Computed values

monoclinic BiScSnO5 (Cc) | r²SCAN+rVV10 | cell volume V 844.2 Å³ | number of formula units Z 8 | volume per atom 13.19 Å³
Na3GaNp3S8 (R-3m) | r2SCAN | cell volume V (hexagonal axes) 1088 Å³ | number of atoms in the cell 45
hexagonal KLiWO4 (P6_3) | r2SCAN | cell volume V 244.2 Å³ | number of atoms in the cell 14
orthorhombic InAl3As3Bi (Amm2) | GFN1-xTB (tight binding) | cell volume V (Z = 2) 420.1 Å³
orthorhombic La2Be2O4Te (C222) | PBE | cell volume V 279.4 Å³ | number of formula units Z 2 | volume per atom 15.52 Å³
SrSc2F8 (C2/m) | r2SCAN | cell volume V (22 atoms) 253.9 Å³
trigonal Ba3LaPu2O9 (P3m1) | r²SCAN+U | cell volume V 266.6 Å³ | number of atoms in the cell 15
tetragonal MoWO4 (P4/mmm) | SOGGA (remark: doubtful: a missing or small moment may come from starting with too little spin, or none) | cell volume V (6 atoms) 58.28 Å³
cubic TiO2 (Fd-3m) | PET-OMAD-S (machine-learned potential) | cell volume V (Z = 8) 578.1 Å³
tetragonal ZrTiBi (I4/mmm) | r2SCAN | cell volume V (12 atoms) 261.2 Å³
InAlTe3 (Cc) | r²SCAN+rVV10 | cell volume V 679.0 Å³ | number of atoms in the cell 20
orthorhombic MnPd2 (Immm) | r2SCAN | cell volume V 89.22 Å³ | number of atoms in the cell 6
Rb2GdCl5 (Pnma) | r²SCAN+rVV10 | cell volume V (32 atoms) 910.1 Å³ | volume per atom 28.44 Å³
orthorhombic Zn2Sn2As3P (Fmm2) | r²SCAN+rVV10 | cell volume V 776.0 Å³ | number of formula units Z 4
zinc-blende GaSb (F-43m) | PET-OMAD-S (machine-learned potential) | cell volume V 228.1 Å³ | number of formula units Z 4
orthorhombic CaPbHf2O6 (Imm2) | PBEsol | cell volume V 264.9 Å³ | number of formula units Z 2 | volume per atom 13.24 Å³
orthorhombic LiO2 (Cccm) | r2SCAN | cell volume V 139.2 Å³ | number of formula units Z 4
tetragonal In2GaPSb2 (P-4m2) | PET-OMat-S (machine-learned potential) | cell volume V 370.2 Å³ | number of atoms in the cell 12
hexagonal Sc6CoP2 (P-62m) | r2SCAN | cell volume V (Z = 1) 169.2 Å³ | volume per atom 18.80 Å³
La2Sn2O7 (Fd-3m) | LDA | cell volume V (88 atoms) 1193 Å³ | volume per atom 13.56 Å³
tetragonal MgCdSe2 (I-42d) | revPBE+D3(BJ) | cell volume V 426.2 Å³ | number of formula units Z 4
orthorhombic Rb2PdCl3F (Amm2) | optB86b-vdW | cell volume V (14 atoms) 386.5 Å³
rhombohedral K3InCl6 (R-3) | PET-OMAD-S (machine-learned potential) | cell volume V (hexagonal axes) 913.4 Å³ | number of formula units Z 3
tetragonal Tm2Au2In (P4/mbm) | PBEsol | cell volume V (10 atoms) 227.6 Å³
cubic Gd3YO6 (Ia-3) | r²SCAN+rVV10 | cell volume V 1233 Å³ | number of atoms in the cell 80
orthorhombic Nb2O5 (Pmmn) | PBEsol | cell volume V 194.1 Å³ | number of formula units Z 2
trigonal Cs2ZrCl6 (P-3m1) | r²SCAN+D3(BJ)+SOC | cell volume V 273.2 Å³ | number of atoms in the cell 9 | volume per atom 30.36 Å³
tetragonal W2MoB2 (P4/mbm) | PBEsol | cell volume V (Z = 2) 112.9 Å³
rhombohedral Sr4CoAg3 (R-3m) | LDA (remark: not the ground state) | cell volume V (hexagonal axes, 24 atoms) 581.6 Å³ | volume per atom 24.23 Å³
trigonal B4NP2Sb (P3m1) | PET-OMat-S (machine-learned potential) | cell volume V 95.42 Å³ | number of atoms in the cell 8
La2Cu4Zn3Hg (C222) | PBEsol | cell volume V (20 atoms) 365.2 Å³
alpha-KHF2 (I4/mcm) | vdW-DF-cx | cell volume V 220.2 Å³ | number of formula units Z 4 | volume per atom 13.76 Å³